First-principles data

Calculations on GaInRb2Te4 in I-42m (temperature: 600, bands: hse06, carriers: electrons, doping: 19) with AMSET without the carriers' screening of phonons (r2SCAN's bands fitted to HSE06's, with spin-orbit coupling) yield an n-type carrier mobility at 600 K computed with AMSET of 37 cm2/V·s, a second-best-axis μn at 600 K computed with AMSET of 35 cm2/V·s, a fraction of electron scattering due to polar phonons in the pure crystal at 600 K of 99 %, an inverse electron lifetime due to polar phonons in the impurity-free crystal at 600 K of 141.4 per ps, a μe (n = 10¹⁹ cm⁻³, 600 K, AMSET) of 32 cm2/V·s and an n-type electrical conductivity from AMSET at a carrier density of 10¹⁹ cm⁻³ and T = 600 K of 52 S/cm. Calculations on GeS2Sn in P21/m (temperature: 600, bands: hse06, carriers: electrons, doping: 19) with AMSET without the carriers' screening of phonons (r2SCAN's bands fitted to HSE06's, with spin-orbit coupling) yield an n-type carrier mobility at 600 K computed with AMSET of 40 cm2/V·s, a second-best-axis μn at 600 K computed with AMSET of 45 cm2/V·s, a fraction of electron scattering due to polar phonons in the pure crystal at 600 K of 95 %, an inverse electron lifetime due to polar phonons in the impurity-free crystal at 600 K of 98.8 per ps, a μe (n = 10¹⁹ cm⁻³, 600 K, AMSET) of 37 cm2/V·s and an n-type electrical conductivity from AMSET at a carrier density of 10¹⁹ cm⁻³ and T = 600 K of 59 S/cm. With AMSET without the carriers' screening of phonons (r2SCAN's bands fitted to HSE06's, with spin-orbit coupling), we obtain for Y4C3 in I-43d an n-type carrier mobility at 600 K computed with AMSET of 28 cm2/V·s, an AMSET-calculated power factor (PF) at 600 K, maximised over electron concentration of 9.1 μW/(cm K²), a thermoelectric power from AMSET for 10¹⁹ electrons/cm³ at 600 K of -332 μV/K, a maximum n-type thermoelectric figure of merit at 600 K for an assumed κL of 0.41, a second-best-axis μn at 600 K computed with AMSET of 28 cm2/V·s and an inverse electron lifetime due to polar phonons in the impurity-free crystal at 600 K of 128.8 per ps.